First-principles data

At the PET-OMat-S (machine-learned potential) level, As2 Ga5 N3 (#160) shows a conventional cell volume (hexagonal axes) of 479.6 Å³, a number of atoms in the cell of 30 and a volume per atom of 15.99 Å³.
At the GGA-PBEsol level, Pd2 Rh1 V2 (#139) shows a volume of the unit cell of 136.1 Å³ and a number of atoms in the cell of 10.
At the r²SCAN level, NaLiCaI4 (P4122) shows a unit cell volume of 1046 Å³, a number of atoms in the cell of 28 and a volume per atom of 37.37 Å³.
According to GGA-PBEsol, HfNbVMoO6 (R3) (remark: doubtful) has a unit-cell volume (hexagonal axes) of 336.8 Å³ and a number of atoms in the cell of 30.
According to r²SCAN, Al2 Ni1 (#225) has a volume of the conventional unit cell of 178.8 Å³, a number of formula units Z of 4 and a volume per atom of 14.90 Å³.
At the PET-OMat-S (machine-learned potential) level, Co2 O6 P1 Sb1 (#63) (remark: not the ground state) shows a conventional cell volume of 507.7 Å³ and a number of formula units Z of 4.
According to r²SCAN, Ga1 H2 Np1 O6 (#2) has a volume of the unit cell (Z = 1) of 105.7 Å³.
According to GGA-PBEsol, tetragonal rutile stannic oxide has a volume of the unit cell (Z = 2) of 73.28 Å³.
According to SevenNet-0 (machine-learned potential), Cs$_{3}$Bi (caesium bismuthide) (#225) has a unit cell volume (Z = 4) of 794.9 Å³ and a volume per atom of 49.68 Å³.
According to GGA-PBE, Al3 As2 Sb1 (#119) has a unit cell volume of 307.2 Å³ and a number of atoms in the cell of 12.
At the r2SCAN+U+rVV10 level, Al1 Bi1 Ni2 O6 (#74) shows a unit cell volume (Z = 8) of 922.4 Å³ and a volume per atom of 11.53 Å³.
According to PET-MAD-S 1.6 (machine-learned potential), Cd1 Mg2 Se1 Te2 (#156) has a conventional cell volume of 189.9 Å³, a number of formula units Z of 1 and a volume per atom of 31.64 Å³.
At the GGA-PBEsol level, Si3Ge5 (Cm) shows a unit cell volume of 345.2 Å³, a number of atoms in the cell of 16 and a volume per atom of 21.58 Å³.
According to r²SCAN, CuSi2 (Fm-3m) has a conventional cell volume (Z = 4) of 176.9 Å³ and a volume per atom of 14.74 Å³.
According to GFN1-xTB (tight binding), Si7 Sn1 (#121) has a unit cell volume of 366.6 Å³, a number of atoms in the cell of 16 and a volume per atom of 22.91 Å³.
According to PET-OMat-S (machine-learned potential), 1T-LiTiS2 (P-3m1) has a cell volume V of 63.79 Å³ and a number of formula units Z of 1.
According to CHGNet 0.3.0 (machine-learned potential), AlB2-type TiB2 (P6/mmm) has a unit cell volume (Z = 1) of 25.67 Å³ and a volume per atom of 8.555 Å³.
At the r²SCAN level, Al1 Ge1 Hf2 (#11) shows a cell volume (8 atoms) of 147.8 Å³.
According to r²SCAN, K1 S2 Sc1 (#194) has a unit cell volume of 184.0 Å³ and a number of atoms in the cell of 8.
According to r²SCAN, Al4 Co5 Zn1 (#123) has a cell volume V (10 atoms) of 114.3 Å³.
According to GGA-PBEsol, Al1 In1 O4 Zn1 (#74) has a volume of the unit cell (Z = 4) of 310.0 Å³ and a volume per atom of 11.07 Å³.
At the r²SCAN level, HfZrO$_{4}$ (HZO) (#14) shows a cell volume V (12 atoms) of 152.5 Å³.
According to r²SCAN, Ruddlesden-Popper Sr3Mo2O7 (I4/mmm) has a conventional cell volume of 325.4 Å³ and a number of formula units Z of 2.
According to r²SCAN, Ag1 Ni4 Ta1 (#216) has a unit cell volume of 296.4 Å³ and a number of formula units Z of 4.